According to r²SCAN, Bi2Ge3O9 in P63/m has an electronic dielectric constant of 3.73, a lowest zone-centre optical mode frequency of 56 cm^-1 and a frequency of the highest optical mode at the Γ point (LO–TO splitting included) of 909 cm^-1.
At the PBE level, IrPS in P213 shows a shear modulus μ of 126.5 GPa and a modulus of elasticity of 311 GPa.
At the rev-vdW-DF2 level, orthorhombic Ti3Ni2Al4 in C222 (at the lattice parameters of W3Ni2Al4) shows a calculated bandgap energy of 0.0 eV.
According to r²SCAN, triclinic Cd2B2O5 in P-1 has a total magnetic moment per atom of 0.0 Bohr magnetons per atom.